Computed values

Nb2VO3 in P4/mmm, double counting: following, bands: r2scan, kelvin: 600 by r2SCAN+DMFT at 600 K, paramagnetic → E$_{g}$ (DMFT, paramagnetic) 0.0 eV, long-time local moment from DMFT 1.49 μB, instantaneous local moment (DFT+DMFT) 2.12 μB
Cd1 Se4 Ti2 in Fd-3m, #227, double counting: fixed, bands: r2scan, kelvin: 600 by r2SCAN+DMFT at 600 K with a fixed double counting, paramagnetic → E$_{g}$ (DMFT, paramagnetic) 0.0 eV, largest screened local moment along one axis from paramagnetic DMFT 0.90 μB
Cu1 Ga4 Mn5 in P4/mmm, #123, double counting: fixed, bands: pbesol, kelvin: 600 by PBEsol+DMFT at 600 K with a fixed double counting, paramagnetic → E$_{g}$ (DMFT, paramagnetic) 0.0 eV, largest screened local moment along one axis from paramagnetic DMFT 3.38 μB, max. local √⟨m_z²⟩ (DMFT) 3.56 μB
Cr1 In1 Mn1 Sb1 Ti4 in Pmm2, #25, double counting: fixed, bands: pbesol, kelvin: 600 by PBEsol+DMFT at 600 K with a fixed double counting, paramagnetic → E$_{g}$ (DMFT, paramagnetic) 0.0 eV, mass enhancement m*/m from DFT+DMFT 1.89, Sommerfeld coefficient γ per formula unit from DMFT 47.0 mJ/(mol K²), long-time local moment from DMFT 1.71 μB, instantaneous local moment (DFT+DMFT) 2.77 μB